{"compound": "Sc2Pd2Si (scandium palladium silicide)", "space_group": "C2/c", "method": "r2SCAN", "mean Bader charge on scandium atoms [e]": 1.60, "mean Bader charge on palladium atoms [e]": -1.19, "mean Bader charge on silicon atoms [e]": -0.82}
{"compound": "Nd3InC (neodymium indium carbide)", "space_group": "Pm-3m", "method": "r2SCAN", "mean Bader charge on neodymium atoms [e]": 1.36, "mean Bader charge on indium atoms [e]": -2.02, "mean Bader charge on carbon atoms [e]": -2.05}
{"compound": "Pb2As2Po5", "space_group": "P-3m1", "method": "r2SCAN+rVV10", "mean Bader charge on lead atoms [e]": 0.53, "mean Bader charge on arsenic atoms [e]": -0.01, "mean Bader charge on polonium atoms [e]": -0.21}
{"compound": "Cs2RbBi2Br9 (cesium rubidium bismuth bromide)", "space_group": "P321", "method": "r2SCAN+rVV10", "mean Bader charge on cesium atoms [e]": 0.87, "mean Bader charge on rubidium atoms [e]": 0.89, "mean Bader charge on bismuth atoms [e]": 1.48, "mean Bader charge on bromine atoms [e]": -0.62}